First-principles data

1. MgZrSb₂ (space group Imm2, orthorhombic): r2SCAN+rVV10 CIELAB lightness 75, a* (CIELAB colour) -2, CIELAB yellow-blue coordinate b* 2, CIE 1976 a,b chroma 3
2. MgTi2O5 (space group Cmcm): r²SCAN Pugh's ratio B/G 2.61, longitudinal sound velocity 6.97 km s⁻¹, transverse sound velocity 3.51 km s⁻¹, vm 3.94 km s⁻¹, Debye temperature TD 497 K, lower limit of lattice thermal conductivity 1.4 W/m-K
3. BiGaTeO₆ (space group P312, trigonal), chromium at the gallium position (Cr_Ga): r2SCAN with HSE06 band edges (remark: further charges may be stable) number of unpaired spins in charge state +2 1, number of unpaired spins in charge state +1 2, number of unpaired spins in charge state 0 3, number of unpaired spins in charge state -2 3
4. ordered zinc-blende In₀.₅Ga₀.₅As, lithium diffusing interstitially, charge state +1: RPA+ on HSE06's orbitals (remark: The program warned of gap_may_close) energy barrier for diffusion within the (0 0 1) plane 0.53 eV
5. BaAu2SnSe3S (space group P1), holes: HSE06 + spin-orbit coupling peak relaxation-time-normalized power factor at room temperature 3.6 ×10¹⁰ W/(m K² s), peak relaxation-time-normalized power factor at 600 K 9.2 ×10¹⁰ W/(m K² s), peak relaxation-time-normalized power factor at 900 K 15 ×10¹⁰ W/(m K² s)
6. AuAsS (space group Pca2₁, orthorhombic): r2SCAN+rVV10 and r2SCAN wavenumber of the most intense infrared band 299 cm-1, integrated molar absorption coefficient of the strongest IR band 127 km/mol, infrared intensity sum 458 km/mol, wavenumber of the highest-lying longitudinal polar phonon 367 cm-1
7. Sn₂P₂Se₆ (space group P2₁/c, monoclinic): r2SCAN+rVV10 me* 0.58 mₑ
8. (112)-oriented CuAu-ordered In₀.₅Al₀.₅As surface: r²SCAN H₂O adsorption energy ΔE_ads in the molecular state from r2SCAN -1.21 eV
9. RhPt₂Cu (space group Cmmm, orthorhombic): r²SCAN unscreened Drude plasma frequency ħω_p 7.44 eV, minimum principal-axis bare plasma energy ħω_p,min 6.92 eV, plasmonic quality factor −ε1/ε2 at 633 nm 1.0, absorptance averaged over the solar spectrum in the opaque limit 21 %, T_lum (film thickness 10 nm) 19 %, width of the photon-energy range with hyperbolic dispersion 0.00 eV
10. ordered SrAg₂Ga₁.₅Al₀.₅ (space group P4̄m2, tetragonal): r²SCAN real part of the relative permittivity at 633 nm -16, optical dielectric constant (imaginary part, 633 nm) 13
11. CrNi₂Rh₅ (space group I4/mmm, tetragonal): r²SCAN E_form -0.05 eV/atom
12. BaSrLaTaO6 (space group Cm): AM05 computed Eg^dir 3.818 eV
13. Ag₃Hg₂In₃Te₈ (space group P4̄, tetragonal): HSE06 + spin-orbit coupling relaxation-time-normalized electrical conductivity of the undoped crystal at room temperature 8.5e-05 ×10¹⁸ per Ω m s, relaxation-time-normalized electrical conductivity of the undoped crystal at 600 K 0.025 ×10¹⁸ per Ω m s, relaxation-time-normalized electrical conductivity of the undoped crystal at 900 K 0.21 ×10¹⁸ per Ω m s
14. HfPtAu (space group I4mm, tetragonal): r²SCAN hafnium 5d occupation number per atom 3.0, occupied Hf 5d band center relative to the Fermi level -3.34 eV, platinum 5d occupation number per atom 9.0, occupied Pt 5d band center relative to the Fermi level -3.53 eV, gold 5d occupation number per atom 9.5, occupied Au 5d band center relative to the Fermi level -5.32 eV
15. Mo₂C (space group P3̄1m, trigonal): r²SCAN average self-force constant of Mo 234 N/m, average self-force constant of C 266 N/m
16. Ba2CoTiO6 (space group C2/m): r2SCAN+U K0 122 GPa